Calculated properties

Within r²SCAN with HSE06 band edges, O on As's site in CuPt-ordered Ga2AsP (R3m) (in the growth that favours it most) (remark: further charges may be stable) is found to have a defect formation energy with EF halfway between the VBM and CBM of 2.37 eV.
GaCu2Ba (R-3m) was studied in r²SCAN, where its crystallographic density Dx equals 6.17 g/cm^3, its E_hull (compound itself excluded from the hull) equals 5 meV per atom, its E_coh per atom equals 3.42 eV per atom and its N(EF) equals 0.45 per eV per atom.
Hf2ZrNiPd3As4 (Pm) was studied in r²SCAN, where its plasma frequency equals 0.99 eV, its Fermi velocity vF (rms) equals 2.83 ×10⁵ m/s, its product of resistivity and mean free path equals 149 ×10⁻¹⁶ Ω m², its min. plasma freq. equals 0.74 eV, its Drude plasma energy (maximum over directions) equals 1.16 eV and its ρ × λ (best axis) equals 99.6 ×10⁻¹⁶ Ω m².
Within r²SCAN, Ir2Ca2B (Immm) is found to have a principal EFG component Vzz at the Ca site of -5.02 ×10²¹ V/m², a (Vxx − Vyy)/Vzz at the Ca site of 0.43, a Ca quadrupolar coupling magnitude of 4.95 MHz, a max. NQR freq. (Ca) of 1.04 MHz and a principal EFG component Vzz at the B site of 2.09 ×10²¹ V/m².
Y2ZrN3 (P-3m1) was studied in r²SCAN, where its temperature coefficient of resistance (TCR) at room temperature equals 0.46 % per K, its 77 K resistivity equals 1.4 μΩ-cm, its lowest 8 nm nanowire resistivity among the three axes at room temperature equals 37 μΩ-cm, its current-weighted electron mean free path at room temperature equals 8.7 nm, its Drude momentum relaxation time at room temperature equals 10 fs and its carrier thermal conductivity at room temperature according to the Wiedemann–Franz law equals 33 W/(m K).
Within r²SCAN, RhMgLa2O6 (P-1) is found to have a lanthanum 5d occupation number per atom of 1.2, a band center ε_5d − EF of occupied La states of -3.64 eV, a lanthanum 4f occupation number per atom of 0.2, a band center ε_4f − EF of occupied La states of -2.75 eV, a rhodium 4d occupation number per atom of 6.9 and a band center ε_4d − EF of occupied Rh states of -3.46 eV.
TiAcCsO4 (P2_1/m) was studied in r²SCAN, where its volume equals 21.7 Å³/atom.
Ge5C3 (Cm) was studied in HSE06, where its volume equals 14.3 Å³/atom.
Within PBEsol, ZnCaSe2 (R-3m) is found to have a me* of 0.32 m0.
Cu3Pd3Fe2 (Immm) was studied in r²SCAN, where its enthalpy of formation equals -0.07 eV per atom.
Within r²SCAN+U, vanadium dioxide (VO2) (C2/c) (at 300 K) is found to have a third-order force as a percentage of the second-order force for classical thermal displacements of 16, a four-phonon share of heat-carrying phonon scattering in per cent of 3 and a coherences' conductivity κC as a percentage of total lattice thermal conductivity of 2.
Within r²SCAN, NpAc2LaO8 (P2/m) is found to have an actinium 5f occupation number per atom of 0.4, an occupied Ac 5f band centre relative to the VBM of -1.65 eV, a neptunium 6d occupation number per atom of 1.6, an occupied Np 6d band centre relative to the VBM of -3.78 eV, a neptunium 5f occupation number per atom of 3.6 and an occupied Np 5f band centre relative to the VBM of -2.21 eV.
the tetragonal Ba2ZrO4(001)/cubic InAs(110) heterojunction was studied in r²SCAN+rVV10 with HSE06 band edges, where its hole barrier from Ba2ZrO4 into InAs equals -2.14 eV and its electron barrier from InAs into Ba2ZrO4 equals 2.18 eV.
Within r²SCAN, Ga2AcBO6 (C2/c) is found to have a NN B–O separation of 1.45 Å, a NN Ga–O separation of 1.81 Å and a NN Ac–O separation of 2.49 Å.
Within DD-RSH-CAM, a vacancy on the H sublattice in ZnRb2H4 (Pnma) (site 4c at 0.46 0.25 0.59) is found to have a donor level (0/+) above Ev of 4.17 eV, a donor level (0/+) below Ec of 2.70 eV, an acceptor level (−/0) above Ev of 5.27 eV and an acceptor level (−/0) below Ec of 1.60 eV.
Within r²SCAN+rVV10, CoPaTe2 (R3m) is found to have a volume of 28.4 Å³/atom.
In experiments on KO2 (α, tetragonal, I4/mmm), the refractive index is 1.45. potassium superoxide (KO2) (C2/c) was studied in r²SCAN shifted to the HSE06 gap, where its refractive index along the c axis at 589 nm equals 1.39, its refractive index at 589 nm normal to the bc plane equals 1.45 and its real part of the refractive index for E ∥ b at 589 nm equals 1.76.
Within r²SCAN, PtNi6Y12 (Im-3) is found to have a number of interstitial electrons per formula unit of 1.36.
Within r²SCAN+rVV10, Cu2SrCs2Cl6 (C2/m) is found to have a NN Cu–Cl separation of 2.22 Å, a NN Sr–Cl separation of 2.83 Å and a NN Cs–Cl separation of 3.49 Å.
Within vdW-DF-C09, Al4Co4NbTaTi2 (Cm) (remark: doubtful: it includes the strain energy of another functional's geometry) is found to have an enthalpy of formation of -0.34 eV per atom.
IrNiHf (P6_3/mmc) was studied in r²SCAN, where its ε1 at 633 nm equals 3.8 and its Im(ε) at 633 nm equals 22.
rock-salt PaAs was studied in r²SCAN+rVV10, where its volume equals 23.9 Å³/atom.
Within MS2, MoNi4 (I4/m) is found to have a density of states N(E) averaged over approximately EF ± 0.4 eV of 1.059 states/eV per atom.
InRhGd4 (F-43m) was studied in r²SCAN, where its magnetization equals 0.25 T and its spin polarization at EF equals -2 %.